crystal & symmetry & theory & result \\
\hline
TaSiGe2 & P-4m2 & PBEsol & unit cell volume (Z = 1) 91.80 Å³; volume per atom 22.95 Å³ \\
PtPdTi6 & #200 & PBEsol & unit cell volume 124.1 Å³; number of formula units Z 1 \\
Al2W4Nb5Ta & #107 & PBEsol & unit cell volume 396.1 Å³; number of formula units Z 2; volume per atom 16.51 Å³ \\
B2SeS & P63mc & r2SCAN+rVV10 & unit cell volume 120.4 Å³; number of atoms in the cell 8; volume per atom 15.05 Å³ \\
Y8C3O2 & #12 & r2SCAN & unit cell volume (26 atoms) 514.8 Å³ \\
NbLi4O4 & #87 & PET-OMat-S (machine-learned potential) & unit cell volume 198.0 Å³; number of atoms in the cell 18; volume per atom 11.00 Å³ \\
Al2Ga5PAs6 & #160 & HISS+SOC & unit cell volume (hexagonal axes) 929.6 Å³; number of formula units Z 3; volume per atom 22.13 Å³ \\
NiLi2H5 & #123 & PBEsol & volume of the unit cell 62.08 Å³; number of atoms in the cell 8 \\
InSrLi3Te4 & #215 & SevenNet-0+D3(BJ) (machine-learned potential) & unit-cell volume (9 atoms) 294.8 Å³ \\
double perovskite tricalcium tungstate & - & r2SCAN & unit cell volume (Z = 2) 256.8 Å³; volume per atom 12.84 Å³ \\
FeSc6Se2 & #189 & PBEsol & unit-cell volume (9 atoms) 169.2 Å³ \\
Ga2NAs & #156 & PET-OMAD-S (machine-learned potential) & cell volume V 66.65 Å³; number of formula units Z 1; volume per atom 16.66 Å³ \\